Simulation summary

Within r2SCAN+U, Rb3PuF6 (P21/c, No. 14) is found to have a volume of the conventional unit cell (20 atoms) of 438.0 Å³.
Within DFT (r2SCAN), ScGa (Pm-3m, No. 221) is found to have a volume of the conventional unit cell (Z = 1) of 37.24 Å³.
fluorapatite (Ca5(PO4)3F) was studied in vdW-DF2, where its volume of the conventional unit cell (Z = 2) equals 551.5 Å³.
ZnSe (I4/mmm, No. 139) was studied in rev-vdW-DF2, where its volume of the conventional unit cell (Z = 4) equals 178.9 Å³.
Within rigid-ion Morse (force field), ilmenite-type ZnTiO3 is found to have a volume of the conventional unit cell (hexagonal axes, 30 atoms) of 310.7 Å³.
GdPt (Pnma, No. 62) was studied in DFT-PBEsol, where its volume of the conventional unit cell (8 atoms) equals 175.0 Å³ and its volume per atom equals 21.88 Å³.
Within DFT (r2SCAN), Ca7As3 (P63mc, No. 186) is found to have a volume of the conventional unit cell of 594.6 Å³ and a number of formula units Z of 2.
SrCa3Hg2Sn2 (P-4m2) was studied in PET-MAD-S 1.6 (machine-learned potential), where its volume of the conventional unit cell (8 atoms) equals 232.1 Å³.